Calculated properties

[DFT-r2SCAN] LaRhBi (#62): ρ_calc = 10.09 g/cm^3, crystal binding energy relative to isolated atoms = 4.75 eV/atom, DOS at the Fermi level = 0.88 per eV per atom
[DFT-r2SCAN] Ca₃Ti₂O₇ (#139): ρ_calc = 3.79 g/cm^3, decomposition energy (negative if stable) = 44 meV per atom, crystal binding energy relative to isolated atoms = 6.32 eV/atom; vs experimental value: Ca3Ti2O7 (Cmc21): density = 3.75 g/cm³ (annealed at 1200 C)
[DFT-r2SCAN] YbP₂O₄Cl (#47): ρ_calc = 3.29 g/cm^3, decomposition energy (negative if stable) = 231 meV per atom, crystal binding energy relative to isolated atoms = 4.90 eV/atom, DOS at the Fermi level = 0.63 per eV per atom
[r²SCAN+U] CsRbMo₂F₆ (#216): ρ_calc = 4.52 g/cm^3, decomposition energy (negative if stable) = 265 meV per atom
[DFT-PBEsol] K₂MgZnF₆ (#225): ρ_calc = 3.599 g/cm^3, avg. NN distance rNN = 2.162 angstrom, lattice parameter a = 8.042 angstrom, avg. distance from Zn to its 6 NNs = 2.035 angstrom, avg. distance from Mg to its 6 NNs = 1.986 angstrom
[r²SCAN+rVV10] Cs₃AgF₆ (#139): ρ_calc = 4.83 g/cm^3, crystal binding energy relative to isolated atoms = 3.42 eV/atom
[DFT-r2SCAN] ErTh3As4 (Pm-3m): ρ_calc = 9.12 g/cm^3, decomposition energy (negative if stable) = 16 meV per atom, DOS at the Fermi level = 0.45 per eV per atom
[r²SCAN+rVV10] HfZrOCl₂ (#156): ρ_calc = 6.65 g/cm^3, crystal binding energy relative to isolated atoms = 5.64 eV/atom, DOS at the Fermi level = 0.486 per eV per atom